Computed values

r2SCAN+rVV10 gives Au(111) on RuO2(110) a work of separation of 1.31 J/m², a W_adh (upper limit 2 × metal surface energy) of 1.31 J/m², a Young contact angle θY of 86 degrees and an interfacial spacing d of 1.71 angstrom.

PBEsol gives tetragonal Ba8SbAs3H4 (I4mm, No. 107) an E_f of -0.91 eV per atom.

PBEsol+DMFT at 600 K with a fixed double counting, paramagnetic gives hexagonal Mn3Nb2Si (P63/mmc, No. 194) (double counting: fixed, bands: pbesol, kelvin: 600) a PM-state E_gap (DMFT) of 0.0 eV, a DMFT mass enhancement 1/Z of 2.32, a Sommerfeld parameter γ per f.u. in dynamical mean-field theory (DMFT) of 68.8 mJ/(mol K²), a maximum persistent local magnetic moment along one axis in the paramagnetic state (DMFT) of 1.14 μB and a max. local √⟨m_z²⟩ (DMFT) of 2.28 μB.

r2SCAN gives TbIrGe (Pnma) an optical absorption per unit volume of a small spherical particle in water between 400 and 700 nm of 13 μm²/μm³ and an optical absorption per unit volume of a small spherical particle in water between 700 and 1350 nm of 5.6 μm²/μm³.

DD-RSH-CAM predicts that the point defect B_Sn in tetragonal Sn2RuNiNb2 (I-42d, No. 122) has a transition level ε(0/-1) measured from the VBM of 0.00 eV and a transition level ε(0/-1) measured down from the CBM of 0.29 eV.

rev-vdW-DF2 gives trigonal SnZrTiSe6 (P312, No. 149) an average volume per atom of 24.5 Å3/atom.

r2SCAN predicts that triclinic NbP2Se6 (P1, No. 1) has a Curie temperature of 19 K, a mean-field ordering temperature of 25 K, a Weiss temperature θW of 25 K, a width of the magnon spectrum of 20 meV, a spin-wave exchange stiffness D of 94 meV Å² and a micromagnetic exchange constant of 0.16 pJ/m.

r2SCAN with HSE06 band edges gives the point defect N_O in double perovskite MgLa2GeO6 (in the growth environment that most promotes this defect) a formation energy at the VBM for charge state +2 of 0.25 eV, a formation energy at the VBM for charge state 0 of 2.95 eV and a formation energy at the VBM for charge state -1 of 5.00 eV.

r2SCAN+U gives the point defect V_O^× in cubic quadruple perovskite Mn7CaO12 (in the oxygen-rich limit) a ΔEf without atomic relaxation of 3.96 eV and a net moment change of 2 μB.

r2SCAN gives monoclinic Sn4PtRh2 (C2/m, No. 12) a maximum ρλ over the transport axes of 32.4 ×10⁻¹⁶ Ω m².

r2SCAN gives alpha-ZrBaF6 (evaluated at temperature T = 300 K) a κL along a of 1.2 W m⁻¹ K⁻¹, a phonon thermal conductivity along b of 0.85 W m⁻¹ K⁻¹ and a lattice thermal conductivity κl in the c direction of 1.2 W m⁻¹ K⁻¹.

r2SCAN predicts that monoclinic Zn2Pd2La (C2/m, No. 12) has a DOS at EF of 0.53 per eV per atom.